First-principles data

* CrHf2Pt9 (space group P4/mmm): r2SCAN energy above hull 4 meV/atom, cohesive energy 6.49 eV/atom, states at Fermi level 0.67 per eV per atom, unenhanced Sommerfeld coefficient 19.0 mJ/(mol K²), density 19.07 g/cm³, formation energy with spin-orbit coupling -0.851 eV/atom
* BiCuS (space group Pnma): r2SCAN energy above hull 75 meV/atom, cohesive energy 3.21 eV/atom, states at Fermi level 0.03 per eV per atom, unenhanced Sommerfeld coefficient 0.21 mJ/(mol K²), density 7.06 g/cm³, formation energy with spin-orbit coupling -0.148 eV/atom
* Rh3Y (space group P63/mmc): r2SCAN energy above hull 0.0 meV/atom, cohesive energy 5.71 eV/atom, states at Fermi level 0.81 per eV per atom, unenhanced Sommerfeld coefficient 7.64 mJ/(mol K²), density 9.65 g/cm³
* In2P2Yb (space group R-3m): r2SCAN energy above hull 0.0 meV/atom, cohesive energy 3.50 eV/atom, states at Fermi level 0.06 per eV per atom, unenhanced Sommerfeld coefficient 0.75 mJ/(mol K²), density 6.35 g/cm³, formation energy with spin-orbit coupling -0.769 eV/atom
* Co2Ga4Sc3 (space group C2/m): r2SCAN energy above hull 59 meV/atom, cohesive energy 4.18 eV/atom, states at Fermi level 0.54 per eV per atom, unenhanced Sommerfeld coefficient 11.43 mJ/(mol K²), density 5.80 g/cm³
* Li3Ag4Zn2 (space group P-3m1): r2SCAN energy above hull 2 meV/atom, cohesive energy 2.29 eV/atom, states at Fermi level 0.30 per eV per atom, unenhanced Sommerfeld coefficient 6.39 mJ/(mol K²), density 6.99 g/cm³
* Ag4Sn (space group I4/m): r2SCAN energy above hull 26 meV/atom, cohesive energy 2.92 eV/atom, states at Fermi level 0.26 per eV per atom, unenhanced Sommerfeld coefficient 3.05 mJ/(mol K²), density 9.89 g/cm³, formation energy with spin-orbit coupling 0.028 eV/atom; vs experiment: Ag4Sn (Mg type (hP2), P63/mmc): density 10 g/cm³
* IrMgSn3 (space group C2/m): r2SCAN energy above hull 87 meV/atom, cohesive energy 3.91 eV/atom, states at Fermi level 0.32 per eV per atom, unenhanced Sommerfeld coefficient 3.75 mJ/(mol K²), density 8.22 g/cm³, formation energy with spin-orbit coupling -0.182 eV/atom
* AcAsO (space group Cmcm): r2SCAN energy above hull 0.0 meV/atom, cohesive energy 5.60 eV/atom, states at Fermi level 0.18 per eV per atom, unenhanced Sommerfeld coefficient 1.26 mJ/(mol K²), density 7.93 g/cm³, formation energy with spin-orbit coupling -2.516 eV/atom
* BCa2Pt6Si (space group R-3m): r2SCAN energy above hull 45 meV/atom, cohesive energy 5.79 eV/atom, states at Fermi level 0.22 per eV per atom, unenhanced Sommerfeld coefficient 5.1 mJ/(mol K²), density 12.43 g/cm³, formation energy with spin-orbit coupling -0.835 eV/atom
* AsLiNU (space group P4/nmm): r2SCAN energy above hull 1 meV/atom, cohesive energy 4.94 eV/atom, states at Fermi level 0.44 per eV per atom, unenhanced Sommerfeld coefficient 4.16 mJ/(mol K²), density 8.59 g/cm³, formation energy with spin-orbit coupling -1.310 eV/atom
* In4Pd15Y (space group P4/mmm): r2SCAN energy above hull 25 meV/atom, cohesive energy 4.31 eV/atom, states at Fermi level 0.69 per eV per atom, unenhanced Sommerfeld coefficient 32.2 mJ/(mol K²), density 10.97 g/cm³
* CuMoPt4 (space group C2/m): r2SCAN energy above hull 65 meV/atom, cohesive energy 5.60 eV/atom, states at Fermi level 0.67 per eV per atom, unenhanced Sommerfeld coefficient 9.42 mJ/(mol K²), density 17.67 g/cm³, formation energy with spin-orbit coupling -0.207 eV/atom
* CaCuZn6 (space group P4/mmm): r2SCAN energy above hull 107 meV/atom, cohesive energy 1.98 eV/atom, states at Fermi level 0.38 per eV per atom, unenhanced Sommerfeld coefficient 7.12 mJ/(mol K²), density 5.96 g/cm³
* Ca5In2Sn (space group I4/mcm): r2SCAN energy above hull 55 meV/atom, cohesive energy 2.86 eV/atom, states at Fermi level 0.64 per eV per atom, unenhanced Sommerfeld coefficient 12.08 mJ/(mol K²), density 3.51 g/cm³, formation energy with spin-orbit coupling -0.558 eV/atom
* Ni4Zn3Zr (space group Pmma): r2SCAN energy above hull 51 meV/atom, cohesive energy 3.89 eV/atom, states at Fermi level 0.34 per eV per atom, unenhanced Sommerfeld coefficient 6.48 mJ/(mol K²), density 8.50 g/cm³
* K2Ni12As7 (space group P-6): r2SCAN energy above hull 94 meV/atom, cohesive energy 3.96 eV/atom, states at Fermi level 0.61 per eV per atom, unenhanced Sommerfeld coefficient 30.2 mJ/(mol K²), density 7.35 g/cm³
* AgAu3In4La2 (space group P-4m2): r2SCAN energy above hull 28 meV/atom, cohesive energy 3.68 eV/atom, states at Fermi level 0.54 per eV per atom, unenhanced Sommerfeld coefficient 12.8 mJ/(mol K²), density 9.86 g/cm³, formation energy with spin-orbit coupling -0.641 eV/atom
* Sc2Co2Zn15 (space group R-3m): r2SCAN energy above hull 46 meV/atom, cohesive energy 2.24 eV/atom, states at Fermi level 0.32 per eV per atom, unenhanced Sommerfeld coefficient 14.4 mJ/(mol K²), density 7.16 g/cm³
* As2LaMg2 (space group P-3m1): r2SCAN energy above hull 10 meV/atom, cohesive energy 3.74 eV/atom, states at Fermi level 0.35 per eV per atom, unenhanced Sommerfeld coefficient 4.10 mJ/(mol K²), density 4.65 g/cm³
* VTe2 (space group P-6m2): r²SCAN+rVV10 energy above hull 138 meV/atom, cohesive energy 3.72 eV/atom, states at Fermi level 0.19 per eV per atom, unenhanced Sommerfeld coefficient 1.35 mJ/(mol K²), density 6.52 g/cm³, formation energy with spin-orbit coupling -0.404 eV/atom
* GaGe2Mg2Y (space group Pmc21): r2SCAN energy above hull 130 meV/atom, cohesive energy 3.44 eV/atom, states at Fermi level 0.39 per eV per atom, unenhanced Sommerfeld coefficient 5.46 mJ/(mol K²), density 4.80 g/cm³
* CaH12Sr6 (space group R-3): r2SCAN energy above hull 60 meV/atom, cohesive energy 2.72 eV/atom, states at Fermi level 0.22 per eV per atom, unenhanced Sommerfeld coefficient 9.9 mJ/(mol K²), density 2.81 g/cm³
* La3Ni2RhSn3 (space group P-62m): r2SCAN energy above hull 13 meV/atom, cohesive energy 4.77 eV/atom, states at Fermi level 0.37 per eV per atom, unenhanced Sommerfeld coefficient 7.92 mJ/(mol K²), density 8.14 g/cm³, formation energy with spin-orbit coupling -0.738 eV/atom
* Al4Y5 (space group C2/m): r2SCAN energy above hull 20 meV/atom, cohesive energy 4.30 eV/atom, states at Fermi level 0.51 per eV per atom, unenhanced Sommerfeld coefficient 10.80 mJ/(mol K²), density 3.89 g/cm³
* Nb4Mo3Cr (space group P4/mmm): r2SCAN energy above hull 68 meV/atom, cohesive energy 5.80 eV/atom, states at Fermi level 0.72 per eV per atom, unenhanced Sommerfeld coefficient 13.60 mJ/(mol K²), density 9.07 g/cm³
* CuIr2Sc4 (space group R-3m): r2SCAN energy above hull 4 meV/atom, cohesive energy 5.68 eV/atom, states at Fermi level 0.62 per eV per atom, unenhanced Sommerfeld coefficient 10.22 mJ/(mol K²), density 7.99 g/cm³, formation energy with spin-orbit coupling -0.779 eV/atom
* Y3CuZn (space group Cmcm): r2SCAN energy above hull 38 meV/atom, cohesive energy 3.77 eV/atom, states at Fermi level 0.72 per eV per atom, unenhanced Sommerfeld coefficient 8.45 mJ/(mol K²), density 5.45 g/cm³
* Ag7In2Mg2 (space group Imm2): r2SCAN energy above hull 57 meV/atom, cohesive energy 2.64 eV/atom, states at Fermi level 0.27 per eV per atom, unenhanced Sommerfeld coefficient 7.0 mJ/(mol K²), density 8.18 g/cm³
* LaPt2In5 (space group Immm): r2SCAN energy above hull 51 meV/atom, cohesive energy 4.08 eV/atom, states at Fermi level 0.33 per eV per atom, unenhanced Sommerfeld coefficient 6.16 mJ/(mol K²), density 9.96 g/cm³, formation energy with spin-orbit coupling -0.661 eV/atom
* In2Ti3Zn2 (space group Cmmm): r2SCAN energy above hull 24 meV/atom, cohesive energy 3.37 eV/atom, states at Fermi level 0.47 per eV per atom, unenhanced Sommerfeld coefficient 7.77 mJ/(mol K²), density 6.89 g/cm³
* Nb2VW2Mo4 (space group C2/m): r2SCAN energy above hull 57 meV/atom, cohesive energy 6.28 eV/atom, states at Fermi level 0.49 per eV per atom, unenhanced Sommerfeld coefficient 10.44 mJ/(mol K²), density 11.47 g/cm³, formation energy with spin-orbit coupling -0.055 eV/atom